Calculated properties

formula & space group & method & remark & magnetic moment [μB/formula unit] \\
\hline
UPt2Ge2 & P4/nmm & GGA-PBEsol & other calculations of this phase find no net moment & 2.22 \\
Li1 Sn1 & P2_13 & r2SCAN meta-GGA & - & 0.00 \\
Al2 In1 S8 Sr2 V1 & P-42m & SCAN & another spin order may be lower & 2.00 \\
Ga2 Ni1 Sc8 & C2/m & r2SCAN meta-GGA & - & 0.00 \\